Calculated properties

hexagonal BaRhO₃ (space group P6₃/mmc, hexagonal)
functional: r2SCAN
μ_0M_s: 0.081 T
spin polarization P at the Fermi energy: -56 %

orthorhombic CaLaCuSe₂S (space group Cmcm, orthorhombic)
functional: r2SCAN+SOC
S (undoped, 900 K): -430 μV K⁻¹

rhombohedral Ti₂FeNiSb₂ (space group R3m, rhombohedral), (0001) facet, Ti termination above Fe, from the bulk band edges
functional: r2SCAN
surface IP: 3.6 eV

orthorhombic LaPtZnGa₂ (space group Imm2, orthorhombic)
functional: r2SCAN
Fermi-level density of states: 0.44 per eV per atom

Sc2CuAl9 (space group P4/mmm)
functional: r2SCAN
second-order elastic constant C11: 165 GPa
second-order elastic constant C12: 62.1 GPa
second-order elastic constant C13: 61.4 GPa
second-order elastic constant C33: 159 GPa
second-order elastic constant C44: 66.4 GPa
second-order elastic constant C66: 66.5 GPa

monoclinic Rb₃La₂NpSe₆ (space group C2/m, monoclinic)
functional: r2SCAN+rVV10
volume: 33 A^3/atom

rhombohedral GdB₃O₆ (space group R3, rhombohedral), H at an interstitial site
functional: r2SCAN
relaxation volume Ω_rel of an interstitial hydrogen atom: 9.9 Å³
change in total magnetic moment of the cell on adding one H atom: -1 Bohr magnetons

trigonal Pb₂EuS₃ (space group P3̄m1, trigonal)
functional: r2SCAN+rVV10
μ_0M_s: 0.52 T

rhombohedral AcCu₂Al (space group R3̄m, rhombohedral)
functional: r2SCAN
bandwidth of hyperbolic dispersion: 0.00 eV
average interband ε₂ between 800 and 2500 nm: 32

monoclinic TlAuCl₃ (space group C2/m, monoclinic)
functional: r2SCAN+rVV10
E_f: -0.8 eV atom⁻¹

AgCu2TaS4 (space group P-42m)
functional: r2SCAN
Ag-site Vzz: -5.11 ×10²¹ V/m²
EFG asymmetry (Ag): 0.00
Cu-site Vzz: -1.33 ×10²¹ V/m²
EFG asymmetry (Cu): 0.43
absolute value of eQV_zz/h at the copper nucleus: 7.07 MHz
Cu NQR frequency ν_NQR (highest line): 3.64 MHz

tetragonal Ti₅NbPt₂ (space group P4̄m2, tetragonal), (001) facet, half a plane of Ti termination above Ti₂Pt
functional: r2SCAN
magnetization integrated within the sphere around each topmost Ti atom: 0.57 Bohr magnetons

orthorhombic CaTe₃ (space group Cmcm, orthorhombic), (010) facet
functional: r2SCAN+rVV10
electron work function: 5.2 eV

rhombohedral ZrTi₂VN₄ (space group R3m, rhombohedral)
functional: PBEsol
B0: 295 GPa

Cmcm ZrSi2(001) on R-3c TeO3(11-20)
functional: r2SCAN+rVV10
remark: this method failed a lab check: work of separation
W_sep: 4.72 J/m²

monoclinic RbTlSe₅ (space group Cm, monoclinic)
functional: r2SCAN+rVV10
second-order elastic constant C11: 39.9 GPa
second-order elastic constant C12: 22.3 GPa
second-order elastic constant C13: 20.9 GPa
second-order elastic constant C22: 32.9 GPa
second-order elastic constant C23: 15.4 GPa
second-order elastic constant C33: 39.9 GPa

tetragonal AgInBi₂ (space group P4/mmm, tetragonal)
functional: r2SCAN+rVV10
Ag 4d projected DOS at the Fermi level (states/eV per Ag atom): 0.055
In 5s projected DOS at the Fermi level (states/eV per In atom): 0.13
In 5p projected DOS at the Fermi level (states/eV per In atom): 0.19
Bi 6s projected DOS at the Fermi level (states/eV per Bi atom): 0.030
Bi 6p projected DOS at the Fermi level (states/eV per Bi atom): 0.50

cubic Ti₂Ir₆B (space group Fm3̄m, cubic), vanadium replacing Ti, 1 in 8
functional: revTPSS
density of states within about 0.4 eV of the Fermi energy: 0.483 states/eV per atom

orthorhombic PdCu₂Au₂ (space group Cmc2₁, orthorhombic)
functional: r2SCAN
imaginary part of the interband dielectric function at 0.5 eV: 57
imaginary part of the interband dielectric function at 0.75 eV: 17
imaginary part of the interband dielectric function at 1 eV: 14
imaginary part of the interband dielectric function at 1.25 eV: 18
imaginary part of the interband dielectric function at 1.5 eV: 19
imaginary part of the interband dielectric function at 2 eV: 15

LaNiIrO6 (space group P312)
functional: r2SCAN+U
energy above the hull (EAH): 42 meV per atom
theoretical density: 6.89 g/cm^3
ΔEf with SOC: -1.731 eV atom⁻¹

orthorhombic CaRu₂GeN (space group Cmcm, orthorhombic)
functional: r2SCAN
real relative permittivity (n² − k²) at 633 nm: 3.6
imaginary dielectric function ε2(633 nm): 25

anti-Ruddlesden–Popper Ba4As2O (space group I4/mmm), electrons
functional: r2SCAN+SOC
remark: The undoped crystal's own electrons and holes change the coefficient by 10 μV/K or more up to 10¹⁸ per cm³ at 900 K, and the second set's often at heavier doping and lower temperature too. Those values hang on the gap, and on giving electrons and holes the same relaxation time. r2SCAN usually makes a gap too narrow. HSE06 gives these bands a gap of 1.13 eV
thermopower at 600 K for a doping level of 1e+18 cm⁻³: -443 μV K⁻¹
thermopower at 600 K for a doping level of 1e+19 cm⁻³: -251 μV K⁻¹
thermopower at 600 K for a doping level of 1e+20 cm⁻³: -95 μV K⁻¹

hexagonal Ca₃PdGa₃Sn₂ (space group P6̄2m, hexagonal)
functional: r2SCAN
Ca-site Vzz: -0.89 ×10²¹ V/m²
EFG asymmetry (Ca): 0.01
absolute value of eQV_zz/h at the calcium nucleus: 0.881 MHz
Ca NQR frequency ν_NQR (highest line): 0.189 MHz
Pd-site Vzz: -2.16 ×10²¹ V/m²
EFG asymmetry (Pd): 0.00

LaRuAs2 (space group R-3m)
functional: PBEsol
volume: 20 A^3/atom